We ran DFT-r2SCAN on TbCo2Si2 (I4/mmm) and found that its unit cell volume (Z = 2) is 144.6 Å³. When CdCl2 (P63mc) is calculated with PBE+D3+SOC, the volume of the unit cell is 150.5 Å³, the number of formula units Z is 2 and the volume per atom is 25.09 Å³. When Hf2PdP2 (P63/mmc) is calculated with DFT-r2SCAN, the unit cell volume (10 atoms) is 169.3 Å³. When NbSeTe (P-6m2) is calculated with PBE+D3(BJ), the conventional cell volume (6 atoms) is 139.3 Å³. We ran r2SCAN+rVV10 on Ag2TaNbTe5 (C2/m) and found that its conventional cell volume is 2755 Å³, its number of atoms in the cell is 108 and its volume per atom is 25.51 Å³. When TiW (Cmmm) is calculated with DFT-r2SCAN, the unit cell volume (4 atoms) is 64.02 Å³. When Ag2RhI6 (R-3) is calculated with rVV10, the volume of the conventional unit cell (hexagonal axes) is 873.0 Å³ and the number of formula units Z is 3. When CoNiCu2 (P4mm) is calculated with MACE-MPA-0 (machine-learned potential), the unit cell volume is 45.84 Å³ and the number of atoms in the cell is 4. When Ti2Au6Al (P42/mnm) is calculated with DFT-r2SCAN, the unit cell volume is 301.5 Å³, the number of formula units Z is 2 and the volume per atom is 16.75 Å³. We ran DFT-r2SCAN on Ta4C3N (Pm-3m) and found that its unit-cell volume is 88.22 Å³, its number of formula units Z is 1 and its volume per atom is 11.03 Å³. When ScTiSb (P4/nmm) is calculated with DFT-r2SCAN, the unit cell volume is 125.9 Å³ and the number of formula units Z is 2. We ran DFT-PBEsol on BaSr2CaS4 (P2/m) and found that its unit cell volume is 215.3 Å³ and its number of formula units Z is 1. When TiVSiGe (Pmm2) is calculated with SevenNet-l3i5 (machine-learned potential) (remark: doubtful: it relaxed to a cell whose proportions differ from the given one's by over 8%), the unit-cell volume is 120.4 Å³ and the number of formula units Z is 2. When tetragonal WSi2 (I4/mmm) is calculated with DFT-r2SCAN, the unit cell volume (6 atoms) is 80.25 Å³ and the volume per atom is 13.37 Å³. We ran PET-OMat-S (machine-learned potential) on Ba4Se3SI4 (C2) and found that its unit cell volume (Z = 2) is 978.7 Å³ and its volume per atom is 40.78 Å³. We ran DFT-r2SCAN on Ba3ZrO5 (P63/mmc) and found that its unit cell volume (18 atoms) is 338.2 Å³. When MgCd3O4 (Amm2) is calculated with MACE-MPA-0 (machine-learned potential), the cell volume V is 263.7 Å³ and the number of formula units Z is 2. We ran DFT-r2SCAN on VCo5Ga2 (I4/mmm) and found that its volume of the unit cell (Z = 2) is 186.4 Å³. We ran DFT-r2SCAN on Hf3Pb2N2 (R-3m) and found that its unit-cell volume (hexagonal axes, 21 atoms) is 388.5 Å³. We ran PET-OMat-S (machine-learned potential) on beta-HgS and found that its volume of the conventional unit cell (8 atoms) is 215.8 Å³ and its volume per atom is 26.98 Å³. We ran SevenNet-l3i5 (machine-learned potential) on SrAuZnSi2 (I-4m2) and found that its unit cell volume is 195.9 Å³ and its number of atoms in the cell is 10. We ran r2SCAN+rVV10 on 2H-VSe2 (P63/mmc) and found that its conventional cell volume is 123.0 Å³ and its number of atoms in the cell is 6. We ran DFT-PBE on TiGe (F-43m) and found that its cell volume V (8 atoms) is 199.8 Å³. We ran r2SCAN+rVV10 on KLu4Au5 (P4/mmm) and found that its unit cell volume is 226.4 Å³, its number of atoms in the cell is 10 and its volume per atom is 22.64 Å³. We ran DFT-r2SCAN on La2PdPt (R-3m) and found that its volume of the conventional unit cell (hexagonal axes) is 326.6 Å³ and its number of formula units Z is 3. We ran MACE-MPA-0 (machine-learned potential) on VAsBr (Cmmm) (remark: doubtful: it relaxed to a cell whose proportions differ from the given one's by over 8%) and found that its unit cell volume (Z = 4) is 280.4 Å³ and its volume per atom is 23.36 Å³. We ran DFT-r2SCAN on Sr3WO6 (R-3) and found that its volume of the unit cell (hexagonal axes, Z = 6) is 960.0 Å³. When KBa2ReO6 (Fm-3m) is calculated with DFT-r2SCAN, the unit cell volume is 645.8 Å³, the number of formula units Z is 4 and the volume per atom is 16.14 Å³. We ran DFT-r2SCAN on CaLa2SnC (P4/mmm) and found that its volume of the conventional unit cell is 137.1 Å³, its number of atoms in the cell is 5 and its volume per atom is 27.41 Å³. When ZnS (P3m1) is calculated with DFT-HSE06, the cell volume is 400.1 Å³ and the number of formula units Z is 10. We ran DFT-HSE06 on KBa2BiO5 (Immm) and found that its conventional cell volume is 336.1 Å³ and its number of formula units Z is 2. When HfTi2In (Pmmm) is calculated with rev-vdW-DF2, the cell volume V is 77.10 Å³ and the number of atoms in the cell is 4.